compound  symmetry  case  method  remark  result
Y(10-10)–MoSSe monolayer (S side down) interface  -  -  r2SCAN+rVV10  the sheet didn't stay whole  unrelaxed work of adhesion 2.69 J m-2; monolayer–substrate separation 1.88 angstrom; work function Φ of the contact 3.49 eV; ΔE$_{vac}$ on adding the sheet 0.995 eV
Ca$_{2}$AgInTe$_{4}$  I-42m  -  r2SCAN+rVV10  -  E$_{form}$ -0.92 eV atom⁻¹
MnPtTe$_{4}$  C2/m  -  r2SCAN+rVV10  -  log-log slope of magnetic moment versus volume 0.52; bulk modulus −V(∂P/∂V) 41.3 GPa
half-Heusler TiIrSb  -  -  r2SCAN meta-GGA  -  avg. on-site spring constant k of Ti 173 N/m; avg. on-site spring constant k of Ir 232 N/m; avg. on-site spring constant k of Sb 217 N/m
BaSiO3  P212121  at 1.5 GPa  rigid-ion Morse (force field)  -  volume 15.9 Å3/atom
Mg$_{6}$Ge$_{2}$Si  P-62m  -  r2SCAN meta-GGA  -  volume 19.7 Å3/atom
TiSnTe$_{3}$  Pnma  119Sn Mössbauer spectrum  r2SCAN+rVV10  -  Sn Mössbauer isomer shift with respect to CaSnO$_{3}$ or SnO$_{2}$ 3.22 mm/s; electric quadrupole splitting at the tin nucleus 0.59 mm/s; V$_{zz}$ at the Sn nucleus -6.66 ×10²¹ V/m²; (V$_{xx}$ − V$_{yy}$)/V$_{zz}$ at the Sn site 0.69
BaMgBiH  P4/nmm  -  r2SCAN meta-GGA  -  net magnetic moment μ 0.00 μB/atom